DFT results

Q: What does DFT (r2SCAN) give for orthorhombic TlO(OH) (Pmn2₁, No. 31)?
A: The me* is 0.21 m_e.

Q: What does Boltzmann equation in r2SCAN give for AlSb (F-43m)?
A: The off-diagonal share of the lattice thermal conductivity at 300 K from r2SCAN Boltzmann transport is 0.41 %, the ratio of κL in the most conductive direction to that in the least conductive at 300 K (Boltzmann transport, r²SCAN) is 1.00, the smallest eigenvalue of the κL tensor at 300 K (r2SCAN-BTE) is 61.35 W/m·K, the mean phonon Γ/ω at 300 K (r2SCAN BTE) is 0.17 % and the BTE-calculated mean phonon thermal conductivity κph at 300 K using the r²SCAN functional is 61.35 W/m·K.
In experiments on it, the thermal conductivity is 0.56 W/(cm K).

Q: What does DFT (r2SCAN) give for tetragonal Ni₇AlSn₂As₂ (I4/mmm, No. 139)?
A: The R(450 nm) is 58 %, the R(550 nm) is 62 %, the R(633 nm) is 63 % and the R(650 nm) is 64 %.

Q: What does HSE06 with spin–orbit coupling give for conduction electrons in rhombohedral Sr₇CaPd₂O₁₂ (R32, No. 155)?
A: The S (900 K, doping 1e+18 cm⁻³) is -839 uV/K, the S (900 K, doping 1e+19 cm⁻³) is -641 uV/K, the S (900 K, doping 1e+20 cm⁻³) is -442 uV/K and the S (900 K, doping 1e+21 cm⁻³) is -243 uV/K.

Task: estimate the DFT (r2SCAN) result for monoclinic Y₂Si₄CN₆ (P2₁/c, No. 14).
Answer: stiffness matrix element C11 376 GPa, stiffness matrix element C12 94.3 GPa, stiffness matrix element C13 122 GPa, stiffness matrix element C22 246 GPa, stiffness matrix element C23 112 GPa and stiffness matrix element C33 381 GPa

Q: What does r2SCAN+rVV10 give for AcTe2 (P4/nmm)?
A: The atomic volume is 34.5 A^3/atom.

Q: What does DFT (r2SCAN) give for orthorhombic La₃Ir₂Pt₂Si₄ (Immm, No. 71)?
A: The bulk elastic modulus is 140 GPa.

Q: What does DFT (r2SCAN) give for trigonal Ti₃CNS (P3̄m1, No. 164)?
A: The real relative permittivity (n² − k²) at 633 nm is -8.4 and the imaginary permittivity ε″ at 633 nm is 13.

Q: What does DFT (r2SCAN) give for the (110) surface plane of tetragonal Li₄YbMg₄ (I4/mmm, No. 139) (remark: on (110), next to Li and Mg)?
A: The energy barrier for dissociating gaseous N₂ on the surface (r²SCAN) is 0.04 eV.

Q: What does DFT-PBEsol give for Ti2NbAu (Fm-3m)?
A: The frequency of the lowest Γ-point optical mode (negative values denote imaginary frequencies) is 163.3 cm⁻¹ and the electron MFP at 300 K is 9.694 nm.

Task: estimate the hybrid DFT (HSE06) result for C16H20N10O4S2Zn (P-1).
Answer: calculated Eg 3.67 eV

Task: estimate the r2SCAN with spin–orbit coupling result for conduction electrons in trigonal Ba₃SrSn₂O₆ (P3̄m1, No. 164).
Answer: S (300 K, doping 1e+18 cm⁻³) -502 uV/K, S (300 K, doping 1e+19 cm⁻³) -306 uV/K, S (300 K, doping 1e+20 cm⁻³) -131 uV/K and S (300 K, doping 1e+21 cm⁻³) -58 uV/K

Task: estimate the hybrid DFT (HSE06) result for tetragonal Na₂ThCl₆ (P4₂/mnm, No. 136).
Answer: calculated Eg 6.17 eV

Task: estimate the DFT (LDA) result for a thin film exposing the (001) face of Y₃Sc₂ (approximately 8 Å in thickness, {11-21}-oriented with respect to the parent hexagonal axes).
Answer: calculated Eg 0.00 eV

Task: estimate the DFT (r2SCAN) result for tetragonal NaAmNb₄O₁₂ (I4/mmm, No. 139).
Answer: Bader volume averaged over Na sites 8.4 Å^3, Bader volume averaged over Am sites 16.7 Å^3, Bader volume averaged over Nb sites 9.0 Å^3 and Bader volume averaged over O sites 14.6 Å^3

Task: estimate the r2SCAN+U result for rhombohedral In₃VO₆ (R3̄, No. 148) (remark: the magnetic order is undecided).
Answer: magnetic moment 0.20 μB per atom

Task: estimate the r2SCAN+rVV10 result for Fm-3m VH2(111) on Fm-3m Li3Sb(111) (remark: this method failed a lab check: work of separation).
Answer: work of separation (WoS) 0.751 J/m²

Task: estimate the DFT (r2SCAN) result for hexagonal NdVGe₃ (P6₃/mmc, No. 194).
Answer: Néel temperature excluding 4f moments 696 K, TMF (4f moments excluded) 1090 K, magnon bandwidth 441 meV and maximum spin-wave velocity 130 km/s

Q: What does CCSD(T) embedded in RPA+ give for tin interstitial migration in indium phosphide (neutral charge state)?
A: The migration energy Em for 3D transport is 0.78 eV.

Task: estimate the DFT (r2SCAN) result for TmP5 (P21/m).
Answer: stiffness matrix element C44 42.3 GPa, stiffness matrix element C55 47.8 GPa, stiffness matrix element C66 46.3 GPa, stiffness matrix element C15 -14.5 GPa, stiffness matrix element C25 1.9 GPa and stiffness matrix element C35 -14.2 GPa

Q: What does DFT (r2SCAN) give for rhombohedral Zr₅C₄N (R3̄m, No. 166)?
A: The pressure coefficient dω/dp of the highest optical phonon is 3.2 cm-1/GPa, the Grüneisen parameter γi of the highest-wavenumber mode is 1.13, the lowest mode gamma of vibrations at 50 cm-1 or higher is 1.13 and the bulk modulus (K) is 235 GPa.

Task: estimate the DFT (r2SCAN) result for Ag5(AsO4)F2 (Amm2).
Answer: calculated minimum direct energy gap 0.33 eV

Q: What does hybrid DFT (HSE06) give for the (101̄0) surface plane of hexagonal Ba₂Al (P6̄2m, No. 189) (15.2 Å thick)?
A: The vacuum work function is 2.11 eV.

Q: What does DFT (r2SCAN) give for rhombohedral Pt₂AuSi₄ (R3̄m, No. 166)?
A: The L* is 78, the CIELAB a* is -1, the b* is 6 and the chroma (C*ab) is 6.

Task: estimate the DFT (r2SCAN) result for tetragonal ZrNi₄Zn₈ (I4/mmm, No. 139).
Answer: bulk elastic modulus 138 GPa

Q: What does r2SCAN with spin–orbit coupling give for orthorhombic seleninyl fluoride (Pca2₁, No. 29)?
A: The spin splitting ΔEVB is 0.00 meV, the conduction-band spin splitting is 7 meV and the coefficient α of the linear-in-k spin splitting in the conduction band is 0.14 eV Å.

Task: estimate the r2SCAN+U result for CuTi2O5 (C2/c).
Answer: bulk elastic modulus 174 GPa

Task: estimate the DFT (r2SCAN) result for Bi2CdRhO6 (R3).
Answer: electronic density of states N(EF) with SO coupling 0.22 per eV per atom

Task: estimate the r2SCAN+rVV10 result for a F4̄3m BP(110)/Pnma CaTiO₃(001) junction.
Answer: work of separation (WoS) 1.44 J/m², minimum atom–atom distance between film and substrate 1.47 Å and interfacial dipole 2.05 eV

Task: estimate the r2SCAN+rVV10 result for the (010) surface of Sc2Te3 (Fddd) (ending in Sc2Te3 over Sc2Te3).
Answer: surface relaxation Δz of the outer Sc atoms (relative to the slab center, outward positive) -0.18 Å

Task: estimate the DFT (r2SCAN) result for monoclinic Ca₈Zn₂Ga (Cm, No. 8).
Answer: magnetization 0.013 T and spin polarization of the density of states at the Fermi level -20 %

Q: What does r2SCAN+U+rVV10 give for NaFeBr4 (P-42c)?
A: The formation energy from the elements is -0.96 eV atom⁻¹.